Calculated properties

According to r²SCAN+rVV10, amorphous Al48Ge40Zr12 oxide (remark: a learned potential made the glass) has a vibrational entropy at 300 K of 1.89 k_B per atom and a zero-point energy of 83.4 meV/atom. According to r²SCAN+rVV10, amorphous In69Sn21Zn10 oxide (remark: a learned potential made the glass) has a vibrational entropy at 300 K of 2.67 k_B per atom and a zero-point energy of 61.6 meV/atom. At the r²SCAN+rVV10 level, amorphous Si76La24 oxide (remark: a learned potential made the glass) shows a vibrational entropy at 300 K of 2.03 k_B per atom and a zero-point energy of 93.3 meV/atom. At the r²SCAN+rVV10 level, amorphous Ge41As20Sb8Te31 (remark: a learned potential made the glass) shows a vibrational entropy at 300 K of 5.08 k_B per atom and a zero-point energy of 24.2 meV/atom. According to r²SCAN+rVV10, amorphous Sb43Si20Te37 (remark: a learned potential made the glass) has a vibrational entropy at 300 K of 5.26 k_B per atom and a zero-point energy of 25.7 meV/atom. At the r²SCAN+rVV10 level, amorphous Si86Ge14 oxide (remark: a learned potential made the glass) shows a vibrational entropy at 300 K of 1.76 k_B per atom and a zero-point energy of 102 meV/atom. At the r²SCAN+rVV10 level, a-Sn0.38In0.35Si0.27O1.825 (remark: a learned potential made the glass) shows a vibrational entropy at 300 K of 2.29 k_B per atom and a zero-point energy of 76.2 meV/atom. According to r²SCAN+rVV10, a-As38Ge26Se36 (remark: a learned potential made the glass) has a vibrational entropy at 300 K of 4.64 k_B per atom and a zero-point energy of 28.5 meV/atom. According to r2SCAN meta-GGA, Co65Ni20P15 metallic glass (remark: a learned potential made the glass; some cells are partly ordered) has a vibrational entropy at 300 K of 3.50 k_B per atom and a zero-point energy of 38.8 meV/atom. According to r²SCAN+rVV10, a-La0.51Ti0.49O1.745 (remark: a learned potential made the glass) has a vibrational entropy at 300 K of 2.59 k_B per atom and a zero-point energy of 63.5 meV/atom. According to r²SCAN+rVV10, a-Hf0.75Sr0.25O1.75 (remark: a learned potential made the glass) has a vibrational entropy at 300 K of 2.65 k_B per atom and a zero-point energy of 63.1 meV/atom. According to r2SCAN meta-GGA, C10Fe67.5P15V7.5 metallic glass (remark: a learned potential made the glass) has a vibrational entropy at 300 K of 3.16 k_B per atom and a zero-point energy of 45.9 meV/atom. At the r²SCAN+rVV10 level, a-Hf0.58Sr0.29Al0.07Zr0.06O1.675 (remark: a learned potential made the glass) shows a vibrational entropy at 300 K of 2.62 k_B per atom and a zero-point energy of 63.9 meV/atom. According to r²SCAN+rVV10, amorphous Hf34Al31Si29La6 oxynitride with 13% N (remark: a learned potential made the glass) has a vibrational entropy at 300 K of 1.98 k_B per atom and a zero-point energy of 84.8 meV/atom. According to r2SCAN meta-GGA, B20Fe75W5 metallic glass (remark: a learned potential made the glass) has a vibrational entropy at 300 K of 3.02 k_B per atom and a zero-point energy of 48.8 meV/atom. At the r²SCAN+rVV10 level, a-Ge0.5Sb0.2S0.3 (remark: a learned potential made the glass) shows a vibrational entropy at 300 K of 4.33 k_B per atom and a zero-point energy of 31.7 meV/atom. According to r²SCAN+rVV10, a-Si0.65La0.35OxNy (N/(N+O) = 0.65) (remark: a learned potential made the glass) has a vibrational entropy at 300 K of 1.96 k_B per atom and a zero-point energy of 90.0 meV/atom.